[r²SCAN] Cu3PSe4 (P-43m): electrons per atom (filled shells, Cu 3d) = 9.7, band centre from the Fermi level (filled shells, Cu 3d) = -2.35 eV, electrons per atom (filled shells, P 3p) = 2.9, electrons per atom (filled shells, Se 4p) = 4.6, band centre from the Fermi level (filled shells, Se 4p) = -3.98 eV
[HSE06] KRbNa2ZrTe4 (P2): calculated smallest direct gap = 2.607 eV
[r²SCAN+rVV10] Na2Ga2GeSe6 (Fdd2): quadrupole coupling size (Ga) = 12.5 MHz, highest NQR line (Ga) = 6.83 MHz, field gradient Vzz (Ge) = -1.35 ×10²¹ V/m², field gradient's asymmetry (Ge) = 0.11, quadrupole coupling size (Ge) = 6.38 MHz, highest NQR line (Ge) = 1.06 MHz
[r²SCAN+U] Li6CuB4O10 (P1): other spins edge below the valence band top = 0.41 eV, other spins edge above the conduction band bottom = 2.55 eV
[r²SCAN + SOC] Y2GeO5 (P21/c): valence spin splitting = 0.00 meV, valence spin splitting coefficient α = 0.00 eV Å, conduction spin splitting = 0.00 meV, conduction spin splitting coefficient α = 0.00 eV Å
[HSE06] Cs2SiCl5I (I4mm) (remark: without LO-TO splitting): highest zone-center phonon = 418 cm-1
[PBEsol+DMFT] CrWN2 (Cm): largest lasting moment of a d shell in the paramagnet = 2.395 μB, largest instantaneous moment of a d shell = 2.822 μB
[HSE06] K2PbUBr8 (P2/m): calculated band gap = 2.5 eV
[r²SCAN with HSE06 band edges] crystalline RuW on amorphous Al2O3 with 2 O/nm² between them (remark: a learned potential made the glass; doubtful): hole barrier = 3.858 eV
[HSE06] RbCd2GaO4 (I-42m): calculated least direct gap = 2.39 eV, calculated band gap with spin-orbit coupling = 2.32 eV
[HSE06+D3] Zr2SnS6 (P-3m1), under biaxial strain of -2.4% in the (0001) plane: calculated smallest direct gap = 2.281 eV, hole mass (harmonic mean over directions) = 0.391 m_e, energy relative to the unstrained cell = 14.60 meV/atom, mean in-plane stress, positive in tension = -4.266 GPa
[r²SCAN] amorphous Ta65Bi13Si9Te13 oxide (remark: a learned potential made the glass): static dielectric constant = 18.757